Formula, Space group, Method, Result
MoVC2, R3m, DFT (r2SCAN), unit cell volume (hexagonal axes) 144.2 Å³; number of formula units Z 3
magnesium sulfide, P3m1, DFT (r2SCAN), unit cell volume 451.6 Å³; number of formula units Z 10
SiGeSeS3, P1, DFT (PBEsol), unit cell volume 141.4 Å³; number of formula units Z 1; volume per atom 23.56 Å³
CuSn3O4, Pmm2, PBE+D3, unit cell volume 142.0 Å³; number of formula units Z 1
WMoCSi, P3m1, DFT (r2SCAN), unit cell volume 50.00 Å³; number of formula units Z 1
MnTa3B4, Pmm2, DFT (PBEsol), unit cell volume 83.81 Å³; number of atoms in the cell 8
Na4In2H, Cmmm, r²SCAN+rVV10, unit cell volume (Z = 2) 328.7 Å³; volume per atom 23.48 Å³
Ca2Ge2ICl5, R-3m, r²SCAN+rVV10, unit cell volume (hexagonal axes) 1727 Å³; number of formula units Z 6; volume per atom 28.78 Å³